Calculated properties

At the r2SCAN meta-GGA level, HgPu2F7 (space group Cmmm) shows a net magnetic moment of 0.00 μB/atom. At the HSE06 with spin–orbit coupling level, Ag₂In₂GeSe₆ (space group Cc, monoclinic) shows a undoped conductivity over relaxation time (900 K) of 0.0016 ×10¹⁸ per Ω m s. At the DFT (PBEsol) level, Ca₂CuAgMnO₂S₂ (space group I4̄m2, tetragonal) (remark: doubtful) shows a largest spin moment on one atom of 3.523 μB. At the r²SCAN+rVV10 level, 2H-LiNbSe₂ shows a lattice thermal conductivity along a at 300 K by the Boltzmann equation in r2SCAN of 13.51 W/(m K), a lattice thermal conductivity along b at 300 K by the Boltzmann equation in r2SCAN of 13.51 W/(m K), a lattice thermal conductivity along c at 300 K by the Boltzmann equation in r2SCAN of 2.86 W/(m K), a free path beyond which half of the heat is carried at 300 K by the Boltzmann equation in r2SCAN of 29.0 nm, a mean lattice thermal conductivity with one isotope of each element at 300 K by the Boltzmann equation in r2SCAN of 10.57 W/(m K) and a share of the heat-carrying phonons' scattering that is by four-phonon collisions at 300 K by the Boltzmann equation in r2SCAN of 7.5 %. According to HSE06 hybrid DFT, In₃SbSe₂ (space group Immm, orthorhombic) (at 0.5 GPa) has a lowest optical phonon at the zone centre (negative if imaginary) of 23.15 cm⁻¹. According to r2SCAN meta-GGA, intermetallic BaRhZnGa (space group R3m, rhombohedral) has a nearest neighbours (Rh–Ga) of 2.53 Å, a nearest neighbours (Rh–Zn) of 2.62 Å and a nearest neighbours (Ba–Zn) of 3.21 Å. At the r²SCAN+U level, the bismuth nickel aluminum oxide Bi₂NiAlO₆ (space group R3, rhombohedral) (at 600 K) shows a cubic forces at classical thermal displacements percent of harmonic of 22, a four phonon percent of heat carrying phonons scattering of 11 and a tunnelling percent of conductivity of 25. At the r2SCAN meta-GGA level, intermetallic La₂Ag₆Al₉ (space group P6/mmm, hexagonal) shows a reflectance (450 nm) of 57 %, a reflectance (550 nm) of 61 %, a reflectance (633 nm) of 62 % and a reflectance (650 nm) of 62 %. According to PET-MAD-S 1.6+D3(BJ) (machine-learned potential), the magnesium aluminum selenide MgAl₂Se₄ (space group P4̄2m, tetragonal) has a volume of 24.7 Å³/atom. At the r2SCAN meta-GGA level, intermetallic Hf₃NbZn₈ (space group R3m, rhombohedral) shows a resistivity times mean free path along worst axis of 34.8 ×10⁻¹⁶ Ω m². According to r2SCAN meta-GGA, the lithium dysprosium oxide LiDyO₂ (space group P2₁/c, monoclinic) has a strongest infrared line of 281 cm-1, a strongest infrared line's intensity of 607 km/mol, a total infrared intensity of 2797 km/mol and a highest polar longitudinal frequency of 709 cm-1. At the r²SCAN and r²SCAN+rVV10 level, HgC₁₀N₂H₈Br₂ (space group Cmmm, orthorhombic) (remark: has imaginary modes) shows a highest polar longitudinal frequency of 3203 cm-1. According to rVV10, C₁₄H₈ClNO₂ (space group P2₁2₁2₁, orthorhombic) (at 3 GPa) has a lowest optical phonon at the zone centre (negative if imaginary) of 31.14 cm⁻¹. At the r²SCAN with HSE06 band edges level, Mg₂Cu in contact with GaN(0001̄) (remark: this method failed its lab check) shows an electron barrier of 0.44 eV and a hole barrier of 2.71 eV. According to r2SCAN meta-GGA, TlVO₂(SO₄)·3H₂O (space group P2₁, monoclinic) has an isochoric specific heat at 298 K of 0.585 J/(g K). At the r2SCAN meta-GGA level, intermetallic TiWZn (space group P4/nmm, tetragonal) shows a plasma frequency of 2.41 eV, a rms Fermi velocity of 2.21 ×10⁵ m/s, a resistivity times mean free path of 21.6 ×10⁻¹⁶ Ω m², a lowest plasma frequency of 1.38 eV, a highest plasma frequency of 2.79 eV and a resistivity times mean free path along best axis of 17.1 ×10⁻¹⁶ Ω m². According to r²SCAN+rVV10 shifted to the HSE06 gap, Cs2LiGeBr5 (space group Cmc21) has a refractive index at long wavelengths of 1.89, an electronic permittivity of 3.59, a refractive index at 589 nm of 1.96, a birefringence at long wavelengths of 0.059, a birefringence at 589 nm of 0.070 and a Abbe number of 18. According to r2SCAN meta-GGA, intermetallic Y₂CoAl₃ (space group R3̄m, rhombohedral) has a states at the Fermi level per eV per atom of its element (Y 4d) of 0.70, a states at the Fermi level per eV per atom of its element (Co 3d) of 0.56 and a states at the Fermi level per eV per atom of its element (Al 3p) of 0.29. At the HSE06 with spin–orbit coupling level, holes in Cu2Al2SeS3 (space group C2) shows a Seebeck coefficient at 900 K (doping 1e+18 per cm³) of 770 μV/K, a Seebeck coefficient at 900 K (doping 1e+19 per cm³) of 572 μV/K, a Seebeck coefficient at 900 K (doping 1e+20 per cm³) of 378 μV/K and a Seebeck coefficient at 900 K (doping 1e+21 per cm³) of 204 μV/K. At the HSE06 hybrid DFT level, Cu3ZnW4O16 (space group P1) shows a sizes of the largest moments within atomic spheres (Cu) of 0.78 μB. At the r2SCAN meta-GGA level, KNa11 (space group P6/mmm) shows an absorption of a small sphere in water (400 to 700 nm) of 184 μm²/μm³ and an absorption of a small sphere in water (700 to 1350 nm) of 1.2 μm²/μm³. At the HSE06 with spin–orbit coupling level, electrons in Li2PdO2 (space group Immm) shows a Seebeck coefficient at 900 K (doping 1e+18 per cm³) of -737 μV/K, a Seebeck coefficient at 900 K (doping 1e+19 per cm³) of -539 μV/K, a Seebeck coefficient at 900 K (doping 1e+20 per cm³) of -343 μV/K and a Seebeck coefficient at 900 K (doping 1e+21 per cm³) of -163 μV/K. According to r2SCAN meta-GGA, Y₈C₃Te₂ (space group P1̄, triclinic) has a largest spin moment within a sphere of 0.12 μB. According to r²SCAN+U shifted to the HSE06 gap, the strontium molybdenum oxide SrMoO₃ (space group P1̄, triclinic) has a refractive index at 589 nm (at 45° from a) of 1.69, a refractive index at 589 nm (at 58° from c) of 2.59 and a refractive index at 589 nm (at 59° from b) of 2.65.